Crystal, Space group, Theory, Result
hexagonal Al3Pd2Zr, P6/mmm, r²SCAN, hull distance 73 meV atom⁻¹; energy of cohesion 4.88 eV atom⁻¹; DOS(EF) 0.31 per eV per atom; bare electronic specific heat coefficient γ 4.38 mJ/(mol K²); ρ_calc 6.49 g/cm3
trigonal LaNa2Cs3Br9, P-3m1, r²SCAN+rVV10, hull distance 86 meV atom⁻¹; energy of cohesion 3.34 eV atom⁻¹; DOS(EF) 0.49 per eV per atom; bare electronic specific heat coefficient γ 17.5 mJ/(mol K²); ρ_calc 3.92 g/cm3
KPu2F6, I4/mmm, r²SCAN+U, hull distance 22 meV atom⁻¹; DOS(EF) 0.69 per eV per atom; bare electronic specific heat coefficient γ 14.67 mJ/(mol K²); ρ_calc 7.01 g/cm3; electronic density of states N(EF) with SO coupling 0.81 per eV per atom
CoAl5, Pmma, r²SCAN, hull distance 79 meV atom⁻¹; energy of cohesion 3.96 eV atom⁻¹; DOS(EF) 0.28 per eV per atom; bare electronic specific heat coefficient γ 3.96 mJ/(mol K²); ρ_calc 3.49 g/cm3
ZrRhPtGa, I-4m2, r²SCAN, hull distance 61 meV atom⁻¹; energy of cohesion 5.87 eV atom⁻¹; DOS(EF) 0.14 per eV per atom; bare electronic specific heat coefficient γ 1.32 mJ/(mol K²); ρ_calc 11.95 g/cm3; formation enthalpy with spin-orbit coupling -0.946 eV atom⁻¹
Sr3PtAg3, C2/m, r²SCAN, hull distance 58 meV atom⁻¹; energy of cohesion 3.23 eV atom⁻¹; DOS(EF) 0.41 per eV per atom; bare electronic specific heat coefficient γ 6.72 mJ/(mol K²); ρ_calc 6.47 g/cm3; formation enthalpy with spin-orbit coupling -0.402 eV atom⁻¹
tetragonal Zr2GeSiTe2, P-4m2, r²SCAN+rVV10, hull distance 4 meV atom⁻¹; energy of cohesion 5.22 eV atom⁻¹; DOS(EF) 0.19 per eV per atom; bare electronic specific heat coefficient γ 2.76 mJ/(mol K²); ρ_calc 6.60 g/cm3; formation enthalpy with spin-orbit coupling -0.910 eV atom⁻¹
tetragonal Ga2Hf, I41/amd, r²SCAN, hull distance 0.0 meV atom⁻¹; energy of cohesion 4.51 eV atom⁻¹; DOS(EF) 0.29 per eV per atom; bare electronic specific heat coefficient γ 2.07 mJ/(mol K²); ρ_calc 10.24 g/cm3; formation enthalpy with spin-orbit coupling -0.500 eV atom⁻¹